{"formula": "TaCO4", "sg": "P1", "xc": "r2SCAN+rVV10", "E_form [eV per atom]": -2.26}
{"formula": "Ti4CuAg", "sg": "P4/mmm", "xc": "DFT (r2SCAN)", "real relative permittivity (n² − k²) at 633 nm": -1.6, "imaginary part of the dielectric constant at a wavelength of 633 nm": 30}
{"formula": "MnTa4Se8", "sg": "F-43m", "xc": "DFT (r2SCAN)", "total magnetic moment per atom [Bohr magnetons per atom]": 0.00}
{"formula": "CaAl2Si2-type BaCd2As2", "case": "self-trapped hole (STH)", "xc": "r2SCAN+rVV10", "remark": "no self-trapped carrier was found", "trapping energy [eV]": 0.00}
{"formula": "(100) AuAl surface", "sg": "P2_1/m", "case": "outermost layer Al, subsurface Au", "xc": "DFT (r2SCAN)", "work function φ [eV]": 4.33}
{"formula": "ZnIn2Se4", "sg": "I-4", "case": "holes", "xc": "HSE06 + SOC", "S (300 K, doping 1e+18 cm⁻³) [μV/K]": 483, "S (300 K, doping 1e+19 cm⁻³) [μV/K]": 296, "S (300 K, doping 1e+20 cm⁻³) [μV/K]": 145, "S (300 K, doping 1e+21 cm⁻³) [μV/K]": 50}
{"formula": "Ni2Rh3O8", "sg": "R-3m", "xc": "Meep, on r2SCAN+U", "wire grid polarizer contrast ratio at 365 nm [dB]": 10.0, "transmittance of the wire-grid polariser at a wavelength of 365 nm [%]": 80}
{"formula": "VRu2Ir", "sg": "Ama2", "xc": "DFT (r2SCAN)", "principal EFG component V_zz at the V site [×10²¹ V/m²]": -1.70, "quadrupole asymmetry parameter for vanadium": 0.20, "V quadrupolar coupling constant C_Q (absolute value) [MHz]": 2.13, "highest V NQR frequency [MHz]": 0.455}
{"formula": "Zn2SnGeN4", "sg": "Pmn2_1", "xc": "DFT (r2SCAN)", "electron DOS effective mass [mₑ]": 0.14, "N_C (300 K) [cm^-3]": 1.3e+18, "spacing of the two lowest CBs [eV]": 2.16, "effective mass (holes) [mₑ]": 0.89, "density-of-states mass m_d* for holes [mₑ]": 1.4, "effective valence band density of states (300 K) [cm^-3]": 4.3e+19}
{"formula": "SrTiO3(100) covered by Cu(100)", "xc": "r2SCAN+rVV10 with HSE06 band edges", "remark": "this method failed a lab check: a barrier's change between two metals on one substrate", "electron injection barrier [eV]": 0.182, "hole injection barrier [eV]": 3.15}
{"formula": "CrSiF6·4H2O", "sg": "P2_1/c", "xc": "r2SCAN+U+rVV10", "C11 [GPa]": 35.4, "C12 [GPa]": 16.1, "C13 [GPa]": 29.9, "C22 [GPa]": 78.0, "C23 [GPa]": 16.2, "C33 [GPa]": 47.8}
{"formula": "Na2AgTlBr6", "sg": "R3", "xc": "hybrid DFT (HSE06)", "theoretical band gap [eV]": 1.59}
{"formula": "Al2Ga4PAs5", "sg": "Pmm2", "xc": "GFN1-xTB (tight binding)", "K_0 [GPa]": 58}
{"formula": "CaCdZn2Te4", "sg": "I-42m", "xc": "r2SCAN+rVV10", "theoretical density [g/cm3]": 4.96, "formation energy with respect to competing phases [meV per atom]": 141, "E_coh per atom [eV per atom]": 2.85}
{"formula": "Ca4Al2N", "sg": "Cmmm", "case": "neutral V_N center, N-rich limit", "xc": "DFT (r2SCAN)", "formation energy E_f [eV]": 3.17}
{"formula": "Na2AgAs", "sg": "Cmcm", "xc": "HSE06 + SOC", "600 K conductivity-to-relaxation-time ratio (undoped) [×10¹⁸ per Ω m s]": 5.2e-05, "900 K conductivity-to-relaxation-time ratio (undoped) [×10¹⁸ per Ω m s]": 0.0057}
{"formula": "chalcostibite-type copper antimony diselenide", "case": "V_Cu center", "xc": "r2SCAN+rVV10 with HSE06 band edges", "acceptor ionization energy (0/−1) [eV]": 0.02, "(0/−1) charge transition level below the CBM [eV]": 1.18}
{"formula": "Cs3Al2Sb3", "sg": "P2_1/m", "xc": "r2SCAN+rVV10", "E_form [eV per atom]": -0.57}
{"formula": "K2Tl3Br5", "sg": "C2/m", "xc": "r2SCAN+rVV10", "energy spacing of the two uppermost valence bands [eV]": 0.03}
{"formula": "Rb2PuSe3", "sg": "C2/m", "xc": "r2SCAN+rVV10", "theoretical smallest valence-to-conduction band separation at the same k-point [eV]": 0.55}
{"formula": "C17H15BF2N2O2", "sg": "P-1", "xc": "hybrid DFT (HSE06)", "theoretical band gap [eV]": 2.53}
{"formula": "non-crystalline 54La2O3·24Y2O3·22Al2O3", "xc": "r2SCAN+rVV10", "remark": "a learned potential made the glass; this method failed its lab check; its conductivities tend to be low", "Allen-Feldman thermal conductivity at 100 K [W/mK]": 0.418, "Allen-Feldman thermal conductivity at 150 K [W/mK]": 0.558, "Allen-Feldman thermal conductivity at 200 K [W/mK]": 0.650, "Allen-Feldman thermal conductivity at 250 K [W/mK]": 0.711, "Allen-Feldman thermal conductivity at 400 K [W/mK]": 0.800, "Allen-Feldman thermal conductivity at 500 K [W/mK]": 0.825}
{"formula": "KTl2PaI8", "sg": "P2/m", "xc": "r2SCAN+rVV10", "Pa 5f orbital occupancy per atom": 1.7, "protactinium 5f band centre (filled states only, valence band top at zero) [eV]": -1.72, "I 5p orbital occupancy per atom": 5.2, "iodine 5p band centre (filled states only, valence band top at zero) [eV]": -1.85}
{"formula": "Dy2SiO4Se", "sg": "Pbcm", "xc": "DFT (r2SCAN)", "hole effective mass along the b axis [mₑ]": 0.33, "m*_h,a [mₑ]": 20, "hole effective mass along [001] [mₑ]": 25}